DFT results

| formula | theory | remark | result |
|---|---|---|---|
| Fm-3m NaCl(110) on Ibam Ba2ZnAs2(010) | r²SCAN+rVV10 | - | work of separation 0.49 J/m²; shortest distance across 2.83 Å; interface dipole 0.32 eV |
| K(110)/WS2(0001) stack | r²SCAN+rVV10 | this method failed a lab check: work of separation | work of separation 0.571 J/m² |